First-principles data

monoclinic Sr2Ta2O7 [C2/m, monoclinic] by r2SCAN meta-GGA -> total magnetic moment per atom 0.0 μB/atom
trigonal CaY2 [P-3m1, trigonal] by r2SCAN meta-GGA -> total magnetic moment per atom 0.0 μB/atom
CoCr2Se4 [C2/m], +1.5% biaxial strain in the (001) plane by DFT (PBEsol) -> total magnetic moment per atom 1.0 μB/atom
monoclinic Ca2VWO6 [P21/c, monoclinic] by r2SCAN+U -> total magnetic moment per atom 0.0 μB/atom
orthorhombic NbWRu2Co2 [Imm2, orthorhombic] by HSE06 hybrid DFT -> total magnetic moment per atom 0.8 μB/atom
orthorhombic Zr4BN [Imma, orthorhombic] by r2SCAN meta-GGA -> total magnetic moment per atom 0.0 μB/atom
cubic TiTaFeCo [F-43m, cubic], (001) plane strained biaxially by -1% by DFT (PBEsol) -> total magnetic moment per atom 0.4 μB/atom
orthorhombic Mn3Se2S [Cmc21, orthorhombic] by r2SCAN+rVV10 -> total magnetic moment per atom 0.0 μB/atom